Simulation summary

With r²SCAN, we obtain for Ga3 Mg1 Te4 (P-3m1) a shear modulus of 20 GPa and a Young's modulus of 49 GPa.

Calculations on Na2 Zn3 (R-3m) with r²SCAN yield a shear modulus of 13 GPa and a Young's modulus of 34 GPa.

With r2SCAN+rVV10, we obtain for As1 B6 (Cmcm) a shear modulus of 181 GPa and a Young's modulus of 414 GPa.

With r²SCAN, we obtain for Mg3 Mo1 N4 (P1) a shear modulus of 112 GPa and a Young's modulus of 271 GPa.

With r²SCAN, we obtain for O3 Pd1 Zn1 (R-3) a shear modulus of 51.0 GPa, a Young's modulus of 140 GPa, a Poisson ratio of 0.37, a density of 6.89 g/cm³, a hydrostatic bulk modulus of 181 GPa and a universal anisotropy index of 1.9.

With r2SCAN+D4, we obtain for Nb3Te2Br4 (P-1) a shear modulus of 20 GPa and a Young's modulus of 48 GPa.

With r²SCAN, we obtain for Ge4 Ir3 Ni1 Sr2 (P-4m2) a shear modulus of 33.0 GPa, a Young's modulus of 91.0 GPa, a Poisson ratio of 0.38, a density of 9.83 g/cm³ and a hydrostatic bulk modulus of 125 GPa.

With r²SCAN, we obtain for Rh5CuAl4 (P4/mmm) a shear modulus of 111 GPa, a Young's modulus of 283 GPa, a Poisson ratio of 0.28, a density of 8.70 g/cm³, a hydrostatic bulk modulus of 213 GPa and a universal anisotropy index of 0.07.